formula  symmetry  functional  hole mass (harmonic mean over directions) [m_e]
Pb5CdS6  P-3m1, #164  LDA  0.206